Simulation summary

body-centered cubic Nb(110)/tetragonal BaTe3(100) junction
functional: r2SCAN+rVV10
shortest distance across: 2.73 Å
interface dipole: -0.685 eV

orthorhombic CuSe2(010)/tetragonal LaCuOSe(100) junction
functional: r2SCAN+rVV10
shortest distance across: 2.39 Å
interface dipole: 1.14 eV